Calculated properties

Sr3Ir4Ga4 (I-43m) was studied in r2SCAN, where its temperature coefficient of resistivity at 300 K equals 0.35 % per K, its resistivity ρ at T = 77 K equals 15 μΩ cm, its resistivity of a 8 nm nanowire along the most favorable of the three axes at 300 K equals 120 μΩ cm, its current-weighted carrier mean free path ℓ (300 K) equals 4.3 nm, its Drude lifetime τ_D at T = 300 K equals 12 fs and its electronic contribution to the thermal conductivity at 300 K (Wiedemann–Franz law) equals 9.4 W/mK.